rhombohedral BaMnS2O8 (space group R-3, No. 148)
functional: HSE06
lattice parameter a: 4.966 Å
unit cell dimension c: 22.56 Å

orthorhombic Co2PtMn (space group Pmmm, No. 47)
functional: PET-OMat-S (machine-learned potential)
remark: not the ground state
average volume per atom: 11.9 Å³ per atom

tetragonal Sc4ZrGa5 (space group P4/mmm, No. 123)
functional: r2SCAN
unscreened free-electron (Drude) plasma energy: 4.17 eV
minimum Drude plasma frequency over polarization directions: 3.17 eV
lowest plasmon frequency: 14.65 eV
solar-weighted absorptance of an optically thick sample: 45 %
visible light transmittance of a 10 nm film: 24 %
energy width ΔE of the hyperbolic window: 0.00 eV

Fe2PtAu (space group Pmmm)
functional: r2SCAN
Fe 3d electron count per atom (filled states): 6.6
Fe 3d-band center vs. EF (occupied states): -3.17 eV
Pt 5d electron count per atom (filled states): 9.1
Pt 5d-band center vs. EF (occupied states): -3.89 eV
Au 5d electron count per atom (filled states): 9.6
Au 5d-band center vs. EF (occupied states): -5.28 eV

melt-quenched amorphous Ge30Se61Te9
functional: r2SCAN+rVV10
remark: a learned potential made the glass
density ρ: 4.33 g/cm^3

B4P2AsSb (space group Amm2), at 7.5 GPa
functional: GFN1-xTB (tight binding)
average volume per atom: 12.8 Å³ per atom

triclinic Lu4Hf3O12 (space group P-1, No. 2)
functional: r2SCAN
conduction-band effective mass 24° off the ac-plane normal: 1.0 m_0
effective mass mn* for electrons 22° away from the c axis: 1.1 m_0
me* at 2° from the (100) plane normal: 5.0 m_0

α-RuP4, n-type carriers
functional: r2SCAN + SOC
remark: The undoped crystal's own electrons and holes change the coefficient by 10 μV/K or more up to 10¹⁹ per cm³ at 900 K, and the second set's often at heavier doping and lower temperature too. Those values hang on the gap, and on giving electrons and holes the same relaxation time. r2SCAN usually makes a gap too narrow. HSE06 gives these bands a gap of 1.49 eV
absolute Seebeck coefficient S(T = 300 K) at doping level N = 1e+18 cm⁻³: -646 μV/K
absolute Seebeck coefficient S(T = 300 K) at doping level N = 1e+19 cm⁻³: -448 μV/K
absolute Seebeck coefficient S(T = 300 K) at doping level N = 1e+20 cm⁻³: -255 μV/K
absolute Seebeck coefficient S(T = 300 K) at doping level N = 1e+21 cm⁻³: -99 μV/K

triclinic Pb2HgO2(SO4) (space group P-1, No. 2)
functional: r2SCAN+rVV10
energy separation between the two highest valence bands: 0.22 eV

cubic InAl3As4 (space group P-43m, No. 215), p-type transport
functional: HSE06 + SOC
absolute Seebeck coefficient S(T = 600 K) at doping level N = 1e+18 cm⁻³: 610 μV/K
absolute Seebeck coefficient S(T = 600 K) at doping level N = 1e+19 cm⁻³: 413 μV/K
absolute Seebeck coefficient S(T = 600 K) at doping level N = 1e+20 cm⁻³: 227 μV/K
absolute Seebeck coefficient S(T = 600 K) at doping level N = 1e+21 cm⁻³: 93 μV/K

C7H7N3O (space group P21/c)
functional: r2SCAN+rVV10
N 2p electron count per atom (filled states): 3.1
normalized first moment of the occupied N 2p projected density of states about the VBM: -4.36 eV

orthorhombic BaSrPt2Sn4 (space group Amm2, No. 38)
functional: r2SCAN
Drude plasma energy ħΩ_p: 4.21 eV
Fermi-surface rms average of vF: 7.01 ×10⁵ m/s
product of resistivity and mean free path: 20.2 ×10⁻¹⁶ Ω m²
ωp,min: 3.55 eV
maximum Drude plasma frequency: 4.72 eV
ρ0λ along the best axis: 15.4 ×10⁻¹⁶ Ω m²

tetragonal CaYRh4Ge4 (space group P4/mmm, No. 123)
functional: r2SCAN
reflectivity (450 nm): 41 %
reflectivity (550 nm): 48 %
reflectivity (633 nm): 52 %
reflectivity (650 nm): 53 %

TiSnS2 (space group P3m1)
functional: r2SCAN+rVV10
Re(ε) at 633 nm: -2.9
imaginary part of the dielectric function at 633 nm: 12

monoclinic Y2PtCu (space group P2_1/m, No. 11)
functional: r2SCAN
Drude plasma energy ħΩ_p: 3.78 eV
Fermi-surface rms average of vF: 4.56 ×10⁵ m/s
product of resistivity and mean free path: 16.8 ×10⁻¹⁶ Ω m²
ωp,min: 2.89 eV
maximum Drude plasma frequency: 4.47 eV
ρ0λ along the best axis: 12.8 ×10⁻¹⁶ Ω m²

monoclinic Ti6NSe2 (space group C2/m, No. 12)
functional: r2SCAN
average QTAIM atomic volume of Ti: 12.7 Å^3
average QTAIM atomic volume of N: 11.8 Å^3
average QTAIM atomic volume of Se: 21.8 Å^3

monoclinic NaIn2PaSe4 (space group P2/m, No. 10)
functional: r2SCAN+rVV10
computed band gap: 0.28 eV

cobalt blue (CoAl2O4)
functional: r2SCAN+U
net spin moment: 0.00 μ_B/atom

hexagonal La2O3 (space group P-3m1), Y on La's site next to Y on La's site
functional: HSE06
pair binding energy (Fermi level at the host's own trapped hole's level, energy released on pairing): 0.04 eV
pair binding energy (EF = Ev + Eg/2, energy released on pairing): 0.03 eV
pair binding energy (neutral defects, energy released on pairing): 0.03 eV

monoclinic GaBr (space group C2/m, No. 12)
functional: r2SCAN+rVV10
⟨q_Bader⟩(Ga): 0.55 e
⟨q_Bader⟩(Br): -0.55 e

monoclinic Pr3Si2S8Cl (space group C2/c, No. 15)
functional: HSE06
remark: 4f levels left out
computed lowest direct bandgap: 3.77 eV

orthorhombic Ca2IrPtGe4 (space group Amm2, No. 38)
functional: r2SCAN
rigidity modulus: 33.1 GPa
elastic modulus: 86.9 GPa
Poisson ratio: 0.31
density ρ: 8.16 g/cm^3
bulk modulus: 68.6 GPa
universal elastic anisotropy index: 1.4

cubic Li2IrIn (space group F-43m, No. 216)
functional: r2SCAN
ħω_p: 6.2 eV
square root of the mean-square Fermi velocity: 0.87 ×10⁶ m/s
ω_log: 12 meV
root-mean-square phonon energy ħω_2 weighted by electron–phonon coupling: 22 meV
product λ⟨ω²⟩ of electron-phonon coupling strength and mean-square phonon energy: 130 meV²
phonon energy at which the cumulative electron-phonon coupling λ(ω) reaches half its total: 8.8 meV

Hf2Si (space group I4/mcm), +2% uniaxial strain along [110]
functional: r2SCAN+SOC
mean density of states in a window of roughly ±0.2 eV centred on EF: 0.332 states/eV per atom
elastic strain energy: 5.426 meV/atom
uniaxial normal stress (compression negative): 4.657 GPa

zinc-blende GaN (space group F-43m), +2.4% biaxial strain in the (110) plane, other dimensions held
functional: HSE12s
computed band gap: 2.76 eV
measured: unstrained GaN (cubic, F-43m): band gap 3.3 eV

monoclinic SrLaMgTaO6 (space group Pc, No. 7)
functional: r2SCAN
elastic tensor component C46: 1.8 GPa

Cs2ZrCl6(110)/BaSnO3(110)
functional: r2SCAN+rVV10
work per unit area to separate the interface into two free surfaces: 0.817 J m⁻²
shortest interfacial contact distance: 1.93 Å
interfacial dipole: -0.300 eV

tetragonal CoNi3Cu4 (space group P4mm, No. 99), Cd substituting for Cu (CdCu) (site 2 of 3), on 1 of 16 sublattice sites
functional: r2SCAN+rVV10
mean density of states in a window of roughly ±0.4 eV centred on EF: 0.640 states/eV per atom
spin polarization ratio near the Fermi energy: -52.21 %
total spin moment ms of the cell: 14.46 Bohr magnetons
largest local magnetic moment (spin contribution): 2.005 Bohr magnetons

rhombohedral Ba2Ag2Br (space group R-3m, No. 166)
functional: r2SCAN+rVV10
Drude plasma energy ħΩ_p: 3.21 eV
Fermi-surface rms average of vF: 4.36 ×10⁵ m/s
product of resistivity and mean free path: 22.7 ×10⁻¹⁶ Ω m²
ωp,min: 2.14 eV
maximum Drude plasma frequency: 3.63 eV
ρ0λ along the best axis: 18.6 ×10⁻¹⁶ Ω m²

triclinic C12H20N2O6 (space group P-1, No. 2)
functional: r2SCAN + SOC
spin-orbit-induced spin splitting in the valence band: 0.00 meV
coefficient α of the SOC-induced valence-band spin splitting: 0.00 eV Å
conduction-band spin splitting: 0.00 meV
spin-splitting parameter α of the conduction band: 0.00 eV Å

rhombohedral Mg2HfZrN4 (space group R-3m, No. 166), (01-18) face
functional: r2SCAN
surface energy per unit area: 1.31 J m⁻²

hexagonal MnZn3 (space group P6_3/mmc, No. 194)
functional: r2SCAN
imaginary dielectric function ε2 (interband only) at 3 eV: 14
imaginary dielectric function ε2 (interband only) at 5 eV: 11